First-principles data

compound  space group  theory  remark  total magnetic moment [μB per formula unit]
TaMo  Imma  DFT-r2SCAN  -  0.00
HgK2Br4  Fd-3m, cubic  r2SCAN+rVV10  -  0.00
Cs2MgTe2O6  P-3m1, trigonal  r2SCAN+rVV10  -  0.00
CrCoMgO4  Pnma, orthorhombic  DFT-r2SCAN  another spin order may be lower  3.00
Ca2SeS  Pmmn, orthorhombic  DFT-r2SCAN  -  0.00
InNiCo  P3m1, trigonal  DFT (LDA)  another spin order may be lower  0.89
Cu2PbSiS4  Pmn2_1, orthorhombic  DFT-HSE06  -  0.00
Li2Mn3GeO6  P31m  r2SCAN+U  -  0.00
gahnite (Al2ZnO4)  -  HSEsol  -  0.00
SnNd3N  Pm-3m, cubic  AM05+U+SOC  other calculations of this phase find no net moment  9.23
HfUC2  P4/mmm, tetragonal  DFT-r2SCAN  -  0.00
LuSF  I4/m  DFT-r2SCAN  -  0.00
K2Si4O9  C2, monoclinic  DFT-r2SCAN  -  0.00
Cu(BF4)F  P4/n  r2SCAN+U+rVV10  -  0.00
Lu3Zr2Bi3  P63/mcm  DFT-PBE  -  0.00
Sn3Ni5Li  Cmcm, orthorhombic  DFT-r2SCAN  -  0.00
MnSO4  Cmcm, orthorhombic  DFT-PBEsol  in its own antiferromagnetic order  0.00
KAuS2  P4/mbm  DFT-r2SCAN  -  0.00
NiScSb  Pnma, orthorhombic  DFT-PBE  -  0.00
FeNi  Pm-3m, cubic  PW91  -  3.4
SrGe3  Pm-3m  DFT-r2SCAN  -  0.00
SnRhMn  P6_3/mmc, hexagonal  DFT-r2SCAN  the magnetic order is undecided  4.12
NaCl-type MgTe  -  r2SCAN+rVV10  -  0.00
alpha-PdBi2  C2/m  r2SCAN+rVV10  -  0.00